Formula & Symmetry & Theory & Remark & Result \\
\hline
9R-barium ruthenate & - & RPBE & - & cell volume V (hexagonal axes, Z = 9) 658.8 Å³ \\
In2Ga4AlAuSb8 & Cm & PET-MAD-S 1.6 (machine-learned potential) & - & cell volume V 975.5 Å³; number of formula units Z 2 \\
Nb$_8$Tl & Fmmm, orthorhombic & r2SCAN+D3(BJ) & - & cell volume V (36 atoms) 654.6 Å³; volume per atom 18.18 Å³ \\
SnSiGe$_8$C$_2$ & Cm, monoclinic & PET-OMat-S (machine-learned potential) & - & cell volume V 483.4 Å³; number of formula units Z 2 \\
NaHSO4 & Cc & r2SCAN+rVV10 & - & cell volume V 330.4 Å³; number of atoms in the cell 28; volume per atom 11.80 Å³ \\
Ti$_3$Rh$_6$MnFe$_2$ & C2/m, monoclinic & r²SCAN & not the ground state; doubtful & cell volume V 336.9 Å³; number of formula units Z 2; volume per atom 14.04 Å³ \\
K2Te3 & Cmc21 & r2SCAN+rVV10 & - & cell volume V (Z = 4) 739.6 Å³ \\
Nb4Si4BiSb3 & I4mm & PET-OMat-S (machine-learned potential) & - & cell volume V 453.8 Å³; number of formula units Z 2; volume per atom 18.91 Å³ \\
ReOBr$_4$ & I4/m, tetragonal & r2SCAN+rVV10 & - & cell volume V 306.1 Å³; number of atoms in the cell 12; volume per atom 25.51 Å³ \\
Fe$_4$CoMnNi$_2$ & P4/mmm, tetragonal & MACE-MPA-0 (machine-learned potential) & - & cell volume V 92.13 Å³; number of formula units Z 1 \\
Pu$_2$Pt$_3$Au & R$\bar{3}$m, rhombohedral & GGA-PBE & - & cell volume V (hexagonal axes) 355.5 Å³; number of formula units Z 3 \\
Sr$_6$SnPbNF & F$\bar{4}$3m, cubic & SevenNet-0 (machine-learned potential) & - & cell volume V (40 atoms) 1193 Å³ \\
Hg$_2$ZnTe$_3$ & Imm2, orthorhombic & PET-OMat-S (machine-learned potential) & - & cell volume V 411.5 Å³; number of formula units Z 2 \\
Pb$_4$CdTe$_3$Se$_2$ & C2/m, monoclinic & PET-MAD-S 1.6 (machine-learned potential) & - & cell volume V (Z = 2) 633.1 Å³; volume per atom 31.66 Å³ \\
ZnAlAsSe & Pmn21 & r2SCAN+rVV10 & - & cell volume V (Z = 2) 180.4 Å³ \\
Ta$_2$FeMo$_2$Ni & C2/m, monoclinic & r²SCAN & - & cell volume V 176.5 Å³; number of formula units Z 2 \\
In$_2$B$_3$ & P2$_1$/m, monoclinic & r²SCAN & - & cell volume V 1223 Å³; number of formula units Z 16; volume per atom 15.29 Å³ \\
Mg$_6$GeO$_8$ & Fm$\bar{3}$m, cubic & r²SCAN & - & cell volume V 589.8 Å³; number of formula units Z 4 \\
PbHg$_2$I$_6$ & P1, triclinic & r2SCAN+rVV10 & - & cell volume V (9 atoms) 368.5 Å³ \\
CdZn$_3$S$_4$ & Amm2, orthorhombic & PW91 & - & cell volume V 369.8 Å³; number of formula units Z 2 \\
zinc selenide (ZnSe) & - & MACE-MPA-0 (machine-learned potential) & - & cell volume V (Z = 4) 189.9 Å³ \\
BaYbCdSbP & Cmc21 & r2SCAN+rVV10 & - & cell volume V (Z = 4) 578.0 Å³ \\
CuAgZnSiS$_2$Te$_2$ & C2, monoclinic & GGA-PBEsol & - & cell volume V (16 atoms) 366.6 Å³ \\
zinc indium telluride (ZnIn$_2$Te$_4$) & R3m, rhombohedral & r2SCAN+D3(BJ) & - & cell volume V (hexagonal axes) 686.1 Å³; number of atoms in the cell 21; volume per atom 32.67 Å³ \\